Computed values

Compound; Space group; Functional; Computed band gap [eV]
Fr2ZrI6; Fm-3m; HSE06 hybrid DFT; 2.64